Na2MnAs2 [Ibam] by r²SCAN → crystal density 3.48 g/cm3, formation energy with respect to competing phases 158 meV/atom, cohesive energy 2.68 eV atom⁻¹, density of states at the Fermi energy 0.32 per eV per atom
C17H14O2 [No. 9] by r2SCAN+rVV10 → volume 9 A^3/atom
PdS2/PtS2 van der Waals heterostructure by HSE06 with r2SCAN's spin-orbit shift → calculated energy gap of PtS2 2.621 eV, calculated energy gap of PdS2 2.214 eV
Rh5TiSc6 [No. 65] by r²SCAN → volume 17 A^3/atom
ScCs6S4 [No. 186] by r2SCAN+rVV10 → magnetic moment 0.0 μB/atom
ordered Ba2.5Sr0.5As2 [No. 71] by r2SCAN+rVV10 → real permittivity ε′ at 633 nm 10, imaginary relative permittivity (2nk) at 633 nm 4.7
ZnPtHf [No. 189] by r²SCAN → λ_dip (reflectance) 720 nm, reflectance at the dip 43 %
Y2CuInSe4 [Cmcm] by r2SCAN+rVV10 → distance to the convex hull 56 meV/atom, cohesive energy 4.76 eV atom⁻¹, crystal density 5.58 g/cm3
ZrNiO3 [No. 148], +1.5% biaxial strain in the (10-10) plane by LDA → magnetic moment 0.4 μB/atom
SnGa2MgN4 [No. 121] by strained cells' stresses (r2SCAN+rVV10) → longitudinal modulus used as AMSET input 277 GPa
LaBa4S5 [No. 87] by r2SCAN+rVV10 → elastic constant C11 111 GPa, elastic constant C12 30.3 GPa, elastic constant C13 17.8 GPa, elastic constant C33 124 GPa, elastic constant C44 19.4 GPa, elastic constant C66 32.1 GPa
sodium tetrafluorobromate [No. 140] by r²SCAN → G-modulus 17.0 GPa, Young's modulus 43.7 GPa, Poisson coefficient 0.29, crystal density 3.50 g/cm3, bulk modulus under hydrostatic loading 33.7 GPa, universal anisotropy index A^U 1.3